Computed values

According to r2SCAN meta-GGA, Ac2B4O9 [P-1] has an actinium 6d occupation number per atom of 1.0, a normalized first moment of the occupied Ac 6d projected density of states about the VBM of -2.57 eV, an actinium 5f occupation number per atom of 0.4, a normalized first moment of the occupied Ac 5f projected density of states about the VBM of -2.19 eV, a boron 2p occupation number per atom of 1.0 and a normalized first moment of the occupied B 2p projected density of states about the VBM of -5.10 eV.